formula; space group; method; result
ordered AlAs₀.₅P₀.₅; P3m1; r2SCAN meta-GGA; cell volume (4 atoms) 86.60 Å³
PtNiNb; C2/c; r2SCAN meta-GGA; cell volume (Z = 4) 173.1 Å³